{"formula": "Zr3NbRu2", "sg": "P4/mmm", "xc": "r2SCAN", "states at the Fermi level [per eV per atom]": 0.64}